Calculated properties

Ba2SbBr (space group R-3m) by r2SCAN+rVV10 => cell volume V (hexagonal axes, Z = 3) 498.6 Å³, volume per atom 41.55 Å³